At the HSE06 level, Bi on Nb's site in amorphous Nb2O5 (remark: this method missed its lab check; a learned potential made the glass; only 2 of 6 sites gave a value) shows a site-to-site standard deviation of the vertical transition level (-3 → -2) relative to the valence band maximum of 0.08 eV.
At the HSE06 level, an Al$_{\mathrm{Ge}}$ center in amorphous germanium-oxygen (33.3 at.% Ge and 66.7 at.% O) (remark: this method missed its lab check; a learned potential made the glass) shows a site-to-site standard deviation of the vertical transition level (0 → -1) relative to the valence band maximum of 0.23 eV and a site-to-site standard deviation of the vertical transition level (-1 → 0) relative to the valence band maximum of 0.13 eV.
At the HSE06 level, a Te$_{\mathrm{Hf}}$ center in amorphous hafnium-oxygen (33.3 at.% Hf and 66.7 at.% O) (remark: this method missed its lab check; a learned potential made the glass) shows a site-to-site standard deviation of the vertical transition level (+2 → +1) relative to the valence band maximum of 0.26 eV, a site-to-site standard deviation of the vertical transition level (+1 → +2) relative to the valence band maximum of 0.32 eV, a site-to-site standard deviation of the vertical transition level (+1 → 0) relative to the valence band maximum of 0.12 eV, a site-to-site standard deviation of the vertical transition level (0 → +1) relative to the valence band maximum of 0.31 eV and a site-to-site standard deviation of the vertical transition level (-1 → 0) relative to the valence band maximum of 0.63 eV.
According to HSE06, Mo on La's site in amorphous La2O3 (remark: this method missed its lab check; a learned potential made the glass) has a site-to-site standard deviation of the vertical transition level (-1 → 0) relative to the valence band maximum of 0.32 eV.
According to HSE06, a C$_{\mathrm{O}}$ center in amorphous silicon-nitrogen-oxygen (40 at.% Si, 40 at.% N and 20 at.% O) (remark: this method missed its lab check in oxides; a learned potential made the glass; only 3 of 6 sites gave a value) has a site-to-site standard deviation of the vertical transition level (0 → +1) relative to the valence band maximum of 0.69 eV.
According to HSE06, interstitial N in amorphous La2Hf2O7 (remark: this method missed its lab check; a learned potential made the glass) has a site-to-site standard deviation of the vertical transition level (+1 → 0) relative to the valence band maximum of 0.34 eV, a site-to-site standard deviation of the vertical transition level (0 → +1) relative to the valence band maximum of 0.23 eV, a site-to-site standard deviation of the vertical transition level (0 → -1) relative to the valence band maximum of 0.26 eV, a site-to-site standard deviation of the vertical transition level (-1 → 0) relative to the valence band maximum of 0.19 eV, a site-to-site standard deviation of the vertical transition level (-2 → -1) relative to the valence band maximum of 0.39 eV and a site-to-site standard deviation of the vertical transition level (-2 → -3) relative to the valence band maximum of 0.54 eV.
At the HSE06 level, a Cu$_{\mathrm{i}}$ center in amorphous yttrium-oxygen (40 at.% Y and 60 at.% O) (remark: this method missed its lab check; a learned potential made the glass; only 2 of 5 sites gave a value) shows a site-to-site standard deviation of the vertical transition level (+2 → +3) relative to the valence band maximum of 0.06 eV.
At the HSE06 level, a Pt$_{\mathrm{i}}$ center in amorphous lanthanum-silicon-oxygen (18.2 at.% La, 18.2 at.% Si and 63.6 at.% O) (remark: this method missed its lab check; a learned potential made the glass; often inside a band) shows a site-to-site standard deviation of the vertical transition level (+2 → +3) relative to the valence band maximum of 0.19 eV.
At the HSE06 level, a Ni$_{\mathrm{Si}}$ center in amorphous silicon-nitrogen-oxygen (36.4 at.% Si, 18.2 at.% N and 45.5 at.% O) (remark: this method missed its lab check in oxides; a learned potential made the glass; HSE06 spreads holes too much in silica) shows a site-to-site standard deviation of the vertical transition level (0 → -1) relative to the valence band maximum of 0.71 eV, a site-to-site standard deviation of the vertical transition level (-1 → -2) relative to the valence band maximum of 0.55 eV and a site-to-site standard deviation of the vertical transition level (-2 → -1) relative to the valence band maximum of 0.48 eV.
According to HSE06, a H$_{\mathrm{i}}$ center in amorphous hafnium-silicon-nitrogen-oxygen (18.2 at.% Hf, 18.2 at.% Si, 18.2 at.% N and 45.5 at.% O) (remark: this method missed its lab check in oxides; a learned potential made the glass; only 2 of 6 sites gave a value) has a site-to-site standard deviation of the vertical transition level (0 → +1) relative to the valence band maximum of 0.50 eV.